crystal  space group  theory  remark  excess enthalpy over a mechanical mixture of Pm-3m Sr₃SnO and Pm-3m Sr₃SiO [meV atom⁻¹]
Sr₆SnSiO₂  Fm-3m  HSE06  doubtful: it includes the strain energy of another functional's geometry  5.041